Q: What does r2SCAN give for Ag2UO2F4 (C2/m)?
A: The energy above the hull (EAH) is 15 meV/atom, the E$_{coh}$ is 4.70 eV atom⁻¹, the density ρ is 7.35 g/cm³ and the DFT+SOC formation energy is -2.443 eV atom⁻¹.

Task: estimate the r2SCAN result for KEu(SeO3)2 (C2/c).
Answer: energy above the hull (EAH) 0.0 meV/atom, E$_{coh}$ 4.25 eV atom⁻¹ and density ρ 4.55 g/cm³

Q: What does r²SCAN+rVV10 give for LiAgTeCl$_{6}$ (P$\bar{3}$1c)?
A: The energy above the hull (EAH) is 13 meV/atom, the E$_{coh}$ is 2.74 eV atom⁻¹, the density ρ is 3.53 g/cm³ and the DFT+SOC formation energy is -1.048 eV atom⁻¹.

Task: estimate the r²SCAN+U result for BiVSbO6 (C2/c).
Answer: energy above the hull (EAH) 49 meV/atom, density ρ 6.83 g/cm³ and DFT+SOC formation energy -1.804 eV atom⁻¹

Task: estimate the r²SCAN+rVV10 result for C$_{6}$H$_{9}$O$_{9}$P$_{3}$ (P$\bar{1}$).
Answer: energy above the hull (EAH) 86 meV/atom, E$_{coh}$ 4.89 eV atom⁻¹ and density ρ 1.97 g/cm³

Task: estimate the r²SCAN+rVV10 result for C$_{10}$H$_{12}$I$_{4}$N$_{2}$Pb (P2$_{1}$/c).
Answer: energy above the hull (EAH) 130 meV/atom, E$_{coh}$ 4.46 eV atom⁻¹, density ρ 3.37 g/cm³ and DFT+SOC formation energy -0.186 eV atom⁻¹

Q: What does r²SCAN+rVV10 give for C$_{22}$H$_{20}$N$_{2}$O$_{8}$ (P$\bar{1}$)?
A: The energy above the hull (EAH) is 243 meV/atom, the E$_{coh}$ is 5.08 eV atom⁻¹ and the density ρ is 1.56 g/cm³.

Q: What does r²SCAN+U give for ZnCoP$_{2}$O$_{7}$ (P$\bar{1}$)?
A: The energy above the hull (EAH) is 18 meV/atom and the density ρ is 4.16 g/cm³.

Q: What does r2SCAN give for Ca$_{2}$PtPuO$_{6}$ (C2/m)?
A: The energy above the hull (EAH) is 69 meV/atom, the E$_{coh}$ is 5.57 eV atom⁻¹, the density ρ is 7.25 g/cm³ and the DFT+SOC formation energy is -2.601 eV atom⁻¹.

Task: estimate the r²SCAN+rVV10 result for Sr$_{5}$OSe$_{4}$ (I4).
Answer: energy above the hull (EAH) 109 meV/atom, E$_{coh}$ 4.75 eV atom⁻¹ and density ρ 4.58 g/cm³

Task: estimate the r²SCAN+rVV10 result for C16H18ClNO2 (P21).
Answer: energy above the hull (EAH) 165 meV/atom, E$_{coh}$ 4.86 eV atom⁻¹ and density ρ 1.38 g/cm³

Task: estimate the r²SCAN+rVV10 result for Hg3AsS4Cl (P63mc).
Answer: energy above the hull (EAH) 8 meV/atom, E$_{coh}$ 2.44 eV atom⁻¹, density ρ 6.43 g/cm³ and DFT+SOC formation energy -0.344 eV atom⁻¹